Simulation summary

Q: What does r2SCAN meta-GGA give for AgPtPd14 (Amm2, #38)?
A: The V/N is 15.1 Å³ per atom.

Q: What does HSE06 hybrid DFT give for ordered Ge0.5Si0.5O2 (Cmmm, #65)?
A: The V/N is 8.5 Å³ per atom.

Q: What does r2SCAN meta-GGA give for ordered Zr0.75Ti0.25Zn2 (R3m, #160)?
A: The V/N is 16.1 Å³ per atom.

Task: estimate the r2SCAN meta-GGA result for MoSr2O5 (P2_12_12_1, #19).
Answer: V/N 15.1 Å³ per atom

Q: What does HSE06 hybrid DFT give for Tl2VF4 (I4/mmm, #139) (+0.8% biaxial strain parallel to (001))?
A: The V/N is 17.9 Å³ per atom.

Q: What does r2SCAN meta-GGA give for Mg3KRb2H9 (R-3m, #166)?
A: The V/N is 14.8 Å³ per atom.

Task: estimate the r2SCANh result for Nb8Bi2SrO8F32 (P2, #3).
Answer: V/N 16.6 Å³ per atom

Task: estimate the r2SCAN meta-GGA result for Sc2Ba9Si6O24 (R-3, #148).
Answer: V/N 15.1 Å³ per atom

Task: estimate the DFT (PBEsol) result for monoclinic TaBiBa2O6.
Answer: V/N 15.5 Å³ per atom

Q: What does r2SCAN meta-GGA give for NbCo4B2 (Cmmm)?
A: The V/N is 9.9 Å³ per atom.

Q: What does PET-OMAD-S (machine-learned potential) give for RhV7 (Im-3m, #229)?
A: The V/N is 12.9 Å³ per atom.

Q: What does r2SCAN meta-GGA give for ZrHf2C3 (P-3m1, #164)?
A: The V/N is 12.7 Å³ per atom.